Computed values

Task: estimate the HISS result for Co5Ni (space group P2/m) (remark: doubtful: the cell isn't fully relaxed; another spin order may be lower).
Answer: total spin moment 11.00 μB per formula unit

Q: What does r2SCAN+rVV10 give for HgMgTe2 (space group Pmn2_1)?
A: The total magnetic moment is 0.00 μB per formula unit.

Task: estimate the HSE06 result for KYZnO3 (space group P63mc).
Answer: magnetic moment 0.00 μB/formula unit

Task: estimate the r²SCAN result for MnTi2 (space group I4/mmm).
Answer: magnetic moment 1.15 μB per formula unit

Q: What does r²SCAN give for Sn2CuCoSc2 (space group P3m1)?
A: The net magnetic moment is 0.00 μB/formula unit.

Q: What does HSE06+D3 give for AlGaCu2S4 (space group I-4)?
A: The magnetic moment is 0.00 μB/formula unit.

Q: What does r²SCAN give for CsRb2GaOS2 (space group P21/c)?
A: The total magnetic moment is 0.00 μB/formula unit.

Q: What does r²SCAN give for Th2CuN3 (space group Immm)?
A: The total spin moment is 0.00 μB per formula unit.

Task: estimate the r²SCAN result for NbTaTi (space group Pnma).
Answer: total magnetic moment 0.00 μB per formula unit

Q: What does r²SCAN give for Fe3Ni3Si2 (space group Pmmm) (remark: other calculations of this phase find no net moment)?
A: The magnetic moment is 8.00 μB per formula unit.

Q: What does r2SCAN+rVV10 give for LaSeBr (space group R-3m)?
A: The total magnetic moment is 0.00 μB/formula unit.

Q: What does HSE06 give for Cu2Pt3Ni3Co4 (space group I4/mmm) (remark: another spin order may be lower)?
A: The net magnetic moment is 12.19 μB/formula unit.

Q: What does LDA give for CoNi2Cu (space group P4/mmm)?
A: The net moment per formula unit is 2.75 μB.

Q: What does r²SCAN give for Zn3Ba3N4 (space group C2/m)?
A: The total magnetization per formula unit is 0.00 μ_B.

Task: estimate the rev-vdW-DF2 result for ZnLiN (space group P6_3mc).
Answer: total spin moment 0.00 μB/formula unit

Q: What does r²SCAN give for Al6MoTi (space group P4/mmm)?
A: The total spin moment is 0.00 μB per formula unit.

Task: estimate the optB86b-vdW+SOC result for GaCu4Fe3 (space group P4/mmm) (remark: another spin order may be lower).
Answer: net moment per formula unit 7.01 μB

Task: estimate the r²SCAN result for Hf6InN4 (space group Cmcm).
Answer: total spin moment 0.00 μB per formula unit

Q: What does r²SCAN give for TiMnPd2 (space group P4/mmm)?
A: The net moment is 2.8 μB/formula unit.

Task: estimate the r2SCAN+rVV10 result for Th2Bi (space group P4/nmm).
Answer: magnetic moment 0.00 μB per formula unit

Q: What does rMS-RPBEl give for PdRu9Fe2 (space group P4/mmm) (remark: another spin order may be lower)?
A: The net moment is 1.90 μB/formula unit.

Task: estimate the PBE result for double perovskite ReZnBa2O6.
Answer: magnetic moment per formula unit 0.99 μB

Q: What does r²SCAN give for TlAgTb2 (space group P4/mmm) (remark: 4f moments left out)?
A: The total magnetic moment is 0.00 μB/formula unit.

Task: estimate the r²SCAN result for Ir2MnSe4 (space group C2/m).
Answer: magnetic moment 0.00 μB/formula unit